Simulation summary

We ran r2SCAN+DMFT at 600 K with J = 1.3 eV and a fixed double counting on Fe3GaGe2 (P6/mmm) (j: 1.3, double counting: fixed, bands: r2scan, kelvin: 600) and found that its sensitivity of the electrical resistivity to a factor-of-ten decrease in the assumed scattering rate is 5 %, its paramagnetic-state power factor at 600 K from dynamical mean-field theory is 0.3 μW/(cm K²) and its κ_el (DMFT, PM phase, T = 600 K) is 8.4 W/m-K.
When CsFe2Te2 (Cmmm) (double counting: fixed, bands: r2scan, kelvin: 600) is calculated with r2SCAN+DMFT at 600 K with a fixed double counting, the sensitivity of the electrical resistivity to a factor-of-ten decrease in the assumed scattering rate is 1 %, the paramagnetic-state power factor at 600 K from dynamical mean-field theory is 0.1 μW/(cm K²) and the κ_el (DMFT, PM phase, T = 600 K) is 1.1 W/m-K.